DFT results

We ran MACE-MPA-0 (machine-learned potential) on B4 Fe1 Ni3 [Pmm2] and found that its unit cell volume (Z = 1) is 63.19 Å³ and its volume per atom is 7.899 Å³.
We ran r2SCAN on Mg4 S1 Se2 Te2 Zn1 [P1] and found that its unit cell volume (10 atoms) is 273.1 Å³.
When BeThPO4N [P21/c] is calculated with r2SCAN, the unit cell volume is 368.6 Å³ and the number of formula units Z is 4.
We ran PBEsol on N2 Y1 Zr1 [R$\bar{3}$m] and found that its unit cell volume (hexagonal axes) is 154.2 Å³ and its number of formula units Z is 3.